First-principles data

compound, space group, theory, result
Dy-124 (Ba2Cu4DyO8), -, DFT (r2SCAN), unit cell volume (Z = 2) 402.3 Å³; volume per atom 13.41 Å³
ThSb2 (thorium diantimonide), P4/nmm, MACE-MPA-0 (machine-learned potential), unit cell volume (Z = 2) 178.5 Å³
K4Tl3Pd6Se12I, R3, hybrid DFT (HSE06), "unit cell volume (hexagonal axes, Z = 3) 2200 Å³"
AsBiGaIn, Cm, vdW-DF-C09, unit cell volume (Z = 4) 487.1 Å³